First-principles data

lithium niobate-type MgTiO3 was studied in r²SCAN (remark: signs depend on the cell's orientation), where its electronic contribution to the electro-optic coefficient r33 equals 4.67 pm/V, its electronic contribution to the electro-optic coefficient r51 equals 0.78 pm/V, its electronic contribution to the electro-optic coefficient r13 equals 0.70 pm/V and its electronic contribution to the electro-optic coefficient r22 equals -0.47 pm/V.